Simulation summary

AlHf2C (R-3m, #166) / AM05 / ΔEf -0.69 eV/atom
Ti2.25Ta0.75AlC2 (P63/mmc, #194), random solid solution / r2SCAN meta-GGA / ΔEf -0.85 eV/atom
ZnP2 (zinc diphosphide) (Pna21, #33) / HSEsol+SOC / calculated electronic band gap 2.10 eV [experimental value: ZnP2 (black modification (type 2)): band gap = 1.6 eV (single crystal, 2 K, from C exciton series, E parallel to c)]
SnCo2Hf2 (Cmmm, #65) / r2SCAN meta-GGA / elastic constant C44 48.9 GPa / elastic constant C55 66.7 GPa / elastic constant C66 63.0 GPa
GaCa3N3 (P4/mmm, #123) / r2SCAN meta-GGA / lowest Γ-point phonon frequency excluding acoustic modes (imaginary reported as negative) 117.8 1/cm
Al4SiO8 (C2/m, #12), vacancy on the silicon sublattice (V_{Si}) / r2SCAN with HSE06 band edges (remark: further charges may be stable) / (0/+) charge transition level above the VBM 1.40 eV / (0/+) charge transition level below the CBM 5.23 eV / (-/0) charge transition level above the VBM 1.97 eV / (-/0) charge transition level below the CBM 4.66 eV / (2-/-) charge transition level above the VBM 2.13 eV / (2-/-) charge transition level below the CBM 4.50 eV
Cr3MgO9 (Cc, #9) / r2SCAN+U / electric field gradient (EFG) Vzz at magnesium nuclei 0.69 ×10²¹ V/m² / electric field gradient asymmetry η at the magnesium nucleus 0.39 / Mg quadrupolar coupling constant CQ (absolute value) 3.34 MHz / highest nuclear quadrupole resonance frequency of magnesium 0.973 MHz
CdGa2Te4 (cadmium gallium telluride) (R-3m, #166) / optB86b-vdW / D(E) averaged from about 0.2 eV below to about 0.2 eV above EF 0.186 states/eV per atom